## La2NiSb (010) surface in Pnma, 11.2 Å thick film
HSE06 results
calculated E_gap: 0.00 eV

## BiLaO2Te in I4/mmm, disordered solid solution
HSE06 results
calculated E_gap: 1.67 eV

## Ga3BAs4 in I-42m
G0W0 with spin-orbit coupling results
calculated E_gap: 1.64 eV

## Nb3Co2Cu in P-3m1, ε_[11-20] = +2%, uniaxial
r2SCAN results
calculated E_gap: 0.00 eV

## Ga8SbAs7 in F-43m
r2SCAN results
calculated E_gap: 0.55 eV

## AuF2 in Cmce
r2SCAN+rVV10 results
calculated E_gap: 0.71 eV

## La6BiAs2P3 in C2/m
r2SCAN+rVV10 results
calculated E_gap: 0.00 eV

## FeAsS in P2_1/c
HSE06 results
calculated E_gap: 1.28 eV
measured: band gap 0.78 eV